Calculated properties

Formula  Symmetry  Functional  Result  measured
AuSn  No. 62  PBEsol+SOC  ρa(300 K) 19 uOhm cm; b-axis resistivity at 300 K 19 uOhm cm; electrical resistivity along the c axis at 300 K 16 uOhm cm  AuSn (nickel arsenide structure, P63/mmc): resistivity = 10 μΩ cm (298 K, approximate); AuSn (P63/mmc): resistivity = 8 μΩ cm (298 K)
Hf2TlC  P63/mmc  r2SCAN  ρa(300 K) 8.6 uOhm cm; electrical resistivity along the c axis at 300 K 54 uOhm cm  -
Al₂Fe₃Mn  No. 65  PBEsol  ρa(300 K) 28 uOhm cm; b-axis resistivity at 300 K 36 uOhm cm; electrical resistivity along the c axis at 300 K 23 uOhm cm  -
Ga₅NiY  No. 123  r2SCAN  ρa(300 K) 14 uOhm cm; electrical resistivity along the c axis at 300 K 28 uOhm cm  -
ScZn12  I4/mmm  r2SCAN  ρa(300 K) 13 uOhm cm; electrical resistivity along the c axis at 300 K 7.5 uOhm cm  -